{"compound": "Sn₃TeSe₃", "space_group": "P2₁/m, no. 11", "method": "r²SCAN+rVV10", "energy above hull [meV/atom]": 78, "cohesive energy [eV/atom]": 3.33, "states at Fermi level [per eV per atom]": 0.31, "unenhanced Sommerfeld coefficient [mJ/(mol K²)]": 5.11, "density [g/cm³]": 5.80, "formation energy with spin-orbit coupling [eV/atom]": -0.325}
{"compound": "La₂CoSi₃", "space_group": "P6/mmm, no. 191", "method": "r2SCAN", "energy above hull [meV/atom]": 0.0, "cohesive energy [eV/atom]": 5.17, "states at Fermi level [per eV per atom]": 0.51, "unenhanced Sommerfeld coefficient [mJ/(mol K²)]": 7.14, "density [g/cm³]": 5.53}
{"compound": "TmHg", "space_group": "Pm3̄m, no. 221", "method": "r2SCAN", "vibrational entropy (50 K) [J/(mol K)]": 27.0, "vibrational entropy (100 K) [J/(mol K)]": 55.4, "vibrational entropy (200 K) [J/(mol K)]": 88.4, "vibrational entropy (298 K) [J/(mol K)]": 108.0, "vibrational entropy (600 K) [J/(mol K)]": 142.6, "vibrational entropy (1000 K) [J/(mol K)]": 168.0}
{"compound": "TaW₂Mo₅", "space_group": "I4/mmm, no. 139", "method": "r2SCAN", "energy above hull [meV/atom]": 6, "cohesive energy [eV/atom]": 6.58, "states at Fermi level [per eV per atom]": 0.48, "unenhanced Sommerfeld coefficient [mJ/(mol K²)]": 8.96, "density [g/cm³]": 13.38, "formation energy with spin-orbit coupling [eV/atom]": -0.069}
{"compound": "Cr₃Pt", "space_group": "Pm3̄n, no. 223", "method": "r2SCAN", "energy above hull [meV/atom]": 93, "cohesive energy [eV/atom]": 4.18, "states at Fermi level [per eV per atom]": 0.59, "unenhanced Sommerfeld coefficient [mJ/(mol K²)]": 5.56, "density [g/cm³]": 10.45, "formation energy with spin-orbit coupling [eV/atom]": -0.147}
{"compound": "CaSn₃", "space_group": "Pm3̄m, no. 221", "method": "r2SCAN", "energy above hull [meV/atom]": 53, "cohesive energy [eV/atom]": 3.32, "states at Fermi level [per eV per atom]": 0.24, "unenhanced Sommerfeld coefficient [mJ/(mol K²)]": 2.24, "density [g/cm³]": 6.18, "formation energy with spin-orbit coupling [eV/atom]": -0.356, "observed": "density = 6.01 g/cm³ (273 K), formation enthalpy = -43 kcal/mol (298 K)"}
{"compound": "ZnAl₂SeS₃", "space_group": "P1, no. 1", "method": "r2SCAN", "vibrational entropy (50 K) [J/(mol K)]": 16.8, "vibrational entropy (100 K) [J/(mol K)]": 55.3, "vibrational entropy (200 K) [J/(mol K)]": 128.8, "vibrational entropy (298 K) [J/(mol K)]": 185.5, "vibrational entropy (600 K) [J/(mol K)]": 298.2, "vibrational entropy (1000 K) [J/(mol K)]": 385.7}
{"compound": "nickel metasilicate (NiSiO₃)", "space_group": "C2/c, no. 15", "method": "r²SCAN+U", "isochoric heat capacity (50 K) [J/(mol K)]": 9.0, "isochoric heat capacity (100 K) [J/(mol K)]": 30.0, "isochoric heat capacity (200 K) [J/(mol K)]": 63.0, "isochoric heat capacity (298 K) [J/(mol K)]": 83.0, "isochoric heat capacity (600 K) [J/(mol K)]": 109.0, "isochoric heat capacity (1000 K) [J/(mol K)]": 118.5}
{"compound": "sulvanite-type copper niobium selenide (Cu3NbSe4)", "method": "r2SCAN", "vibrational entropy (50 K) [J/(mol K)]": 36.0, "vibrational entropy (100 K) [J/(mol K)]": 104.0, "vibrational entropy (200 K) [J/(mol K)]": 212.8, "vibrational entropy (298 K) [J/(mol K)]": 285.6, "vibrational entropy (600 K) [J/(mol K)]": 420.8, "vibrational entropy (1000 K) [J/(mol K)]": 521.6}
{"compound": "Ti₃Rh₄Zn", "space_group": "P4/mmm, no. 123", "method": "r2SCAN", "energy above hull [meV/atom]": 33, "cohesive energy [eV/atom]": 5.46, "states at Fermi level [per eV per atom]": 0.84, "unenhanced Sommerfeld coefficient [mJ/(mol K²)]": 15.92, "density [g/cm³]": 8.99}
{"compound": "TaMn₄Ru", "space_group": "F4̄3m, no. 216", "method": "PBEsol+DMFT", "electronic heat capacity coefficient γ [mJ/(mol K²)]": 14.868}
{"compound": "BaGaSn₃", "space_group": "I4mm, no. 107", "method": "r2SCAN", "energy above hull [meV/atom]": 61, "cohesive energy [eV/atom]": 3.31, "states at Fermi level [per eV per atom]": 0.37, "unenhanced Sommerfeld coefficient [mJ/(mol K²)]": 4.35, "density [g/cm³]": 6.31, "formation energy with spin-orbit coupling [eV/atom]": -0.380}